Task: estimate the PET-OMAD-S (machine-learned potential) result for InBNSb in R3m.
Answer: unit-cell volume (hexagonal axes) 204.1 Å³ and number of formula units Z 3

Task: estimate the PET-MAD-S 1.6 (machine-learned potential) result for PbSn4SeTe4 in I4mm, #107.
Answer: volume of the unit cell (Z = 2) 644.6 Å³ and volume per atom 32.23 Å³

Task: estimate the EAM (force field) result for TaWMo4Al2 in R-3m.
Answer: unit cell volume (hexagonal axes, 24 atoms) 396.6 Å³

Task: estimate the r2SCAN result for NbO2 in C2/m, #12.
Answer: volume of the conventional unit cell 324.8 Å³, number of formula units Z 8 and volume per atom 13.53 Å³

Task: estimate the revTPSS result for Th2TiAl3 in R-3m.
Answer: cell volume V (hexagonal axes) 385.0 Å³, number of formula units Z 3 and volume per atom 21.39 Å³

Q: What does HSE06 give for InAt in Fm-3m?
A: The conventional cell volume is 362.2 Å³ and the number of formula units Z is 4.

Q: What does PBE give for Li3PSeS3 in Amm2, #38?
A: The cell volume V (Z = 4) is 662.0 Å³ and the volume per atom is 20.69 Å³.

Task: estimate the PET-MAD-S 1.6 (machine-learned potential) result for zinc-blende HgSe in F-43m.
Answer: conventional cell volume 238.5 Å³ and number of formula units Z 4

Q: What does r2SCAN give for V6BC3 in C2/m, #12?
A: The volume of the unit cell is 198.1 Å³, the number of formula units Z is 2 and the volume per atom is 9.904 Å³.

Q: What does r2SCAN give for MgPd4Zn2Ga in P4/mmm?
A: The unit cell volume is 115.5 Å³ and the number of formula units Z is 1.

Task: estimate the r2SCAN result for Rb2Cs2ThO4 in C2/m, #12.
Answer: unit cell volume 441.1 Å³ and number of formula units Z 2

Task: estimate the r2SCAN result for Zr4FeCo in I422.
Answer: unit cell volume 222.3 Å³ and number of formula units Z 2